Simulation summary

We ran DFT (LDA) on Hf3ZrFe4 (space group I4/mmm) (I4/mmm order with 50% unlike pairs) (remark: doubtful: it includes the strain energy of another functional's geometry) and found that its total energy with respect to the P4/mmm-ordered phase is 1.467 meV per atom.